crystal	symmetry	theory	result
MgAl2O4 spinel	Fd-3m	r²SCAN	electron Frohlich coupling 1.61; electron polaron binding 165 meV; electron polaron mass 0.54 m_e; hole Frohlich coupling 7.18; mean longitudinal polar phonon 100 meV
Mg1 Pd3 Sb4 Sr2	P4̄m2	r²SCAN	interband ε2 (3 eV) 9.7; interband ε2 (5 eV) 7.7